1. Ta3IrRu3Al (space group I4mm): PBEsol unit cell volume (Z = 4) 480.2 Å³
2. gupeiite (triiron silicide): PBEsol unit cell volume 169.0 Å³, number of atoms in the cell 16, volume per atom 10.56 Å³